DFT results

At the PBEsol level, La2BiTe (Cmme) shows an E_form of -1.35 eV atom⁻¹.

According to the RPA on formation and cohesion (on r2SCAN's orbitals), SZr3 (Cmcm) (remark: from hcp Zr) has an ACFDT-RPA formation energy of -0.89 eV atom⁻¹.